## Ca₃Sn₂S₇ (P6₃, no. 173)
r2SCAN+rVV10 results
S_vib(50 K): 38 J/(mol K)
S_vib(100 K): 118 J/(mol K)
S_vib(200 K): 263 J/(mol K)
S_vib(298 K): 367 J/(mol K)
S_vib(600 K): 566 J/(mol K)
S_vib(1000 K): 718 J/(mol K)

## FeIr3 (Cmcm)
PBEsol+DMFT results
electronic specific heat coefficient Cel/T: 17.800 mJ/(mol K²)

## CoIn (Pm3̄m, no. 221), in the unit cell of RhIn
PBEsol+DMFT results
electronic specific heat coefficient Cel/T: 12.474 mJ/(mol K²)

## fluorite thorium dioxide (ThO2)
DFT-r2SCAN results
Cv(50 K): 10.8 J/(mol K)
Cv(100 K): 27.3 J/(mol K)
Cv(200 K): 50.7 J/(mol K)
Cv(298 K): 61.5 J/(mol K)
Cv(600 K): 71.1 J/(mol K)
Cv(1000 K): 73.5 J/(mol K)
measured: heat capacity 61.8 J/(mol K) (298 K)